Calculated properties

When monoclinic iron chromium vanadium oxide Fe3CrV4O16 in C2, No. 5 is calculated with r²SCAN+U shifted to the HSE06 gap, the threshold energy for direct absorption of 1 per micrometer is 3.26 eV, the theoretical absorption onset relative to the band gap is 0.03 eV, the threshold energy for direct absorption of 10 per micrometer is 3.86 eV, the direct contribution to the absorption coefficient at 589 nm is 0.00 per μm and the theoretical maximum power conversion efficiency of a 0.5 μm thick solar cell from direct absorption is 2.5 %.
We ran r²SCAN shifted to the HSE06 gap on Cs2TeF6 in P63mc and found that its threshold energy for direct absorption of 1 per micrometer is 5.75 eV, its theoretical absorption onset relative to the band gap is 0.03 eV, its threshold energy for direct absorption of 10 per micrometer is 6.02 eV, its direct contribution to the absorption coefficient at 589 nm is 0.00 per μm and its theoretical maximum power conversion efficiency of a 0.5 μm thick solar cell from direct absorption is 0.0 %.
When monoclinic cesium rubidium europium fluoride Cs2RbEuF6 in P21/c, No. 14 is calculated with r²SCAN shifted to the HSE06 gap, the threshold energy for direct absorption of 1 per micrometer is 7.25 eV, the theoretical absorption onset relative to the band gap is 1.97 eV, the threshold energy for direct absorption of 10 per micrometer is 8.26 eV, the direct contribution to the absorption coefficient at 589 nm is 0.00 per μm and the theoretical maximum power conversion efficiency of a 0.5 μm thick solar cell from direct absorption is 0.0 %.
We ran r²SCAN+U shifted to the HSE06 gap on monoclinic cesium iron pyrophosphate (CsFeP2O7) in P21/c, No. 14 and found that its threshold energy for direct absorption of 1 per micrometer is 4.02 eV, its theoretical absorption onset relative to the band gap is 0.07 eV, its threshold energy for direct absorption of 10 per micrometer is 4.25 eV, its direct contribution to the absorption coefficient at 589 nm is 0.00 per μm and its theoretical maximum power conversion efficiency of a 0.5 μm thick solar cell from direct absorption is 0.0 %.
When alpha-aluminum fluoride is calculated with r²SCAN shifted to the HSE06 gap, the threshold energy for direct absorption of 1 per micrometer is 10.99 eV, the theoretical absorption onset relative to the band gap is 0.48 eV, the threshold energy for direct absorption of 10 per micrometer is 11.36 eV, the direct contribution to the absorption coefficient at 589 nm is 0.00 per μm and the theoretical maximum power conversion efficiency of a 0.5 μm thick solar cell from direct absorption is 0.0 %.
When LiPbRhF6 in P-31c is calculated with r²SCAN shifted to the HSE06 gap, the threshold energy for direct absorption of 1 per micrometer is 4.07 eV, the theoretical absorption onset relative to the band gap is 0.08 eV, the threshold energy for direct absorption of 10 per micrometer is 4.32 eV, the direct contribution to the absorption coefficient at 589 nm is 0.00 per μm and the theoretical maximum power conversion efficiency of a 0.5 μm thick solar cell from direct absorption is 0.0 %.
When YI3 in R-3 is calculated with r²SCAN+rVV10 shifted to the HSE06 gap, the threshold energy for direct absorption of 1 per micrometer is 3.97 eV, the theoretical absorption onset relative to the band gap is 0.30 eV, the threshold energy for direct absorption of 10 per micrometer is 4.11 eV, the direct contribution to the absorption coefficient at 589 nm is 0.00 per μm and the theoretical maximum power conversion efficiency of a 0.5 μm thick solar cell from direct absorption is 0.0 %.
We ran r²SCAN+rVV10 shifted to the HSE06 gap on orthorhombic Cs2CdCl3F in Immm, No. 71 and found that its threshold energy for direct absorption of 1 per micrometer is 5.45 eV, its theoretical absorption onset relative to the band gap is 0.51 eV, its threshold energy for direct absorption of 10 per micrometer is 6.12 eV, its direct contribution to the absorption coefficient at 589 nm is 0.00 per μm and its theoretical maximum power conversion efficiency of a 0.5 μm thick solar cell from direct absorption is 0.0 %.
We ran r²SCAN+U shifted to the HSE06 gap on orthorhombic zinc gallium chromium oxide ZnGaCrO4 in Imma, No. 74 and found that its threshold energy for direct absorption of 1 per micrometer is 4.99 eV, its theoretical absorption onset relative to the band gap is 0.61 eV, its threshold energy for direct absorption of 10 per micrometer is 5.49 eV, its direct contribution to the absorption coefficient at 589 nm is 0.00 per μm and its theoretical maximum power conversion efficiency of a 0.5 μm thick solar cell from direct absorption is 0.0 %.
When monoclinic BiAl(PO4)2 in C2/m, No. 12 is calculated with r²SCAN shifted to the HSE06 gap+SOC, the threshold energy for direct absorption of 1 per micrometer is 4.61 eV, the theoretical absorption onset relative to the band gap is 0.23 eV, the threshold energy for direct absorption of 10 per micrometer is 4.79 eV, the direct contribution to the absorption coefficient at 589 nm is 0.00 per μm and the theoretical maximum power conversion efficiency of a 0.5 μm thick solar cell from direct absorption is 0.0 %.
When Sr3RhCmO6 in R-3c is calculated with r²SCAN shifted to the HSE06 gap, the threshold energy for direct absorption of 1 per micrometer is 3.83 eV, the theoretical absorption onset relative to the band gap is 0.12 eV, the threshold energy for direct absorption of 10 per micrometer is 4.25 eV, the direct contribution to the absorption coefficient at 589 nm is 0.00 per μm and the theoretical maximum power conversion efficiency of a 0.5 μm thick solar cell from direct absorption is 0.2 %.
When monoclinic rubidium thulium bismuth sulfide Rb3Tm2BiS6 in C2/m, No. 12 is calculated with r²SCAN+rVV10 shifted to the HSE06 gap (remark: 4f levels left out), the threshold energy for direct absorption of 1 per micrometer is 3.90 eV, the theoretical absorption onset relative to the band gap is 0.35 eV, the threshold energy for direct absorption of 10 per micrometer is 3.97 eV, the direct contribution to the absorption coefficient at 589 nm is 0.00 per μm and the theoretical maximum power conversion efficiency of a 0.5 μm thick solar cell from direct absorption is 0.1 %.
We ran r²SCAN+U shifted to the HSE06 gap on monoclinic Li2FeCr(PO4)2 in P21/m, No. 11 and found that its threshold energy for direct absorption of 1 per micrometer is 3.57 eV, its theoretical absorption onset relative to the band gap is 0.02 eV, its threshold energy for direct absorption of 10 per micrometer is 7.62 eV, its direct contribution to the absorption coefficient at 589 nm is 0.00 per μm and its theoretical maximum power conversion efficiency of a 0.5 μm thick solar cell from direct absorption is 0.6 %.
We ran r²SCAN+rVV10 shifted to the HSE06 gap on monoclinic cesium uranium vanadium oxide CsUV3O11 in P21/c, No. 14 and found that its threshold energy for direct absorption of 1 per micrometer is 3.38 eV, its theoretical absorption onset relative to the band gap is 0.00 eV, its threshold energy for direct absorption of 10 per micrometer is 3.47 eV, its direct contribution to the absorption coefficient at 589 nm is 0.00 per μm and its theoretical maximum power conversion efficiency of a 0.5 μm thick solar cell from direct absorption is 1.8 %.
When tetragonal CeYO2Br2 in P4mm, No. 99 is calculated with r²SCAN+rVV10 shifted to the HSE06 gap, the threshold energy for direct absorption of 1 per micrometer is 4.45 eV, the theoretical absorption onset relative to the band gap is 0.94 eV, the threshold energy for direct absorption of 10 per micrometer is 7.26 eV, the direct contribution to the absorption coefficient at 589 nm is 0.00 per μm and the theoretical maximum power conversion efficiency of a 0.5 μm thick solar cell from direct absorption is 0.2 %.
We ran r²SCAN+rVV10 shifted to the HSE06 gap on triclinic C11H23N3OS2 in P-1, No. 2 and found that its threshold energy for direct absorption of 1 per micrometer is 4.01 eV, its theoretical absorption onset relative to the band gap is 0.02 eV, its threshold energy for direct absorption of 10 per micrometer is 4.60 eV, its direct contribution to the absorption coefficient at 589 nm is 0.00 per μm and its theoretical maximum power conversion efficiency of a 0.5 μm thick solar cell from direct absorption is 0.0 %.
When monoclinic potassium scandium chromium chloride KScCrCl6 in C2/c, No. 15 is calculated with r²SCAN+U+rVV10 shifted to the HSE06 gap, the threshold energy for direct absorption of 1 per micrometer is 3.27 eV, the theoretical absorption onset relative to the band gap is 0.05 eV, the threshold energy for direct absorption of 10 per micrometer is 6.23 eV, the direct contribution to the absorption coefficient at 589 nm is 0.00 per μm and the theoretical maximum power conversion efficiency of a 0.5 μm thick solar cell from direct absorption is 0.7 %.
We ran r²SCAN shifted to the HSE06 gap on TlHgScF6 in P312 and found that its threshold energy for direct absorption of 1 per micrometer is 4.35 eV, its theoretical absorption onset relative to the band gap is 0.12 eV, its threshold energy for direct absorption of 10 per micrometer is 4.73 eV, its direct contribution to the absorption coefficient at 589 nm is 0.00 per μm and its theoretical maximum power conversion efficiency of a 0.5 μm thick solar cell from direct absorption is 0.0 %.
We ran r²SCAN+rVV10 shifted to the HSE06 gap on orthorhombic Y2SeS2 in Immm, No. 71 and found that its threshold energy for direct absorption of 1 per micrometer is 3.13 eV, its theoretical absorption onset relative to the band gap is 0.45 eV, its threshold energy for direct absorption of 10 per micrometer is 3.55 eV, its direct contribution to the absorption coefficient at 589 nm is 0.00 per μm and its theoretical maximum power conversion efficiency of a 0.5 μm thick solar cell from direct absorption is 2.6 %.
When rhombohedral boron monoselenide (BSe) in R-3m, No. 166 is calculated with r²SCAN+rVV10 shifted to the HSE06 gap, the threshold energy for direct absorption of 1 per micrometer is 3.94 eV, the theoretical absorption onset relative to the band gap is 1.29 eV, the threshold energy for direct absorption of 10 per micrometer is 4.18 eV, the direct contribution to the absorption coefficient at 589 nm is 0.00 per μm and the theoretical maximum power conversion efficiency of a 0.5 μm thick solar cell from direct absorption is 0.0 %.
We ran r²SCAN+rVV10 shifted to the HSE06 gap on monoclinic C10H14N8O4S2 in P21/c, No. 14 and found that its threshold energy for direct absorption of 1 per micrometer is 5.07 eV, its theoretical absorption onset relative to the band gap is 0.08 eV, its threshold energy for direct absorption of 10 per micrometer is 5.25 eV, its direct contribution to the absorption coefficient at 589 nm is 0.00 per μm and its theoretical maximum power conversion efficiency of a 0.5 μm thick solar cell from direct absorption is 0.0 %.
We ran r²SCAN shifted to the HSE06 gap on orthorhombic strontium hydroxide (Sr(OH)2) in Pnma, No. 62 and found that its threshold energy for direct absorption of 1 per micrometer is 6.10 eV, its theoretical absorption onset relative to the band gap is 0.18 eV, its threshold energy for direct absorption of 10 per micrometer is 6.89 eV, its direct contribution to the absorption coefficient at 589 nm is 0.00 per μm and its theoretical maximum power conversion efficiency of a 0.5 μm thick solar cell from direct absorption is 0.0 %.
When monoclinic antimony trioxide (Sb2O3) in C2/m, No. 12 is calculated with r²SCAN+rVV10 shifted to the HSE06 gap, the threshold energy for direct absorption of 1 per micrometer is 4.01 eV, the theoretical absorption onset relative to the band gap is 0.12 eV, the threshold energy for direct absorption of 10 per micrometer is 4.14 eV, the direct contribution to the absorption coefficient at 589 nm is 0.00 per μm and the theoretical maximum power conversion efficiency of a 0.5 μm thick solar cell from direct absorption is 0.0 %.
We ran r²SCAN shifted to the HSE06 gap on tetragonal cerium magnesium hydride CeMg2H7 in P41212, No. 92 and found that its threshold energy for direct absorption of 1 per micrometer is 3.10 eV, its theoretical absorption onset relative to the band gap is 0.03 eV, its threshold energy for direct absorption of 10 per micrometer is 5.34 eV, its direct contribution to the absorption coefficient at 589 nm is 0.00 per μm and its theoretical maximum power conversion efficiency of a 0.5 μm thick solar cell from direct absorption is 3.0 %.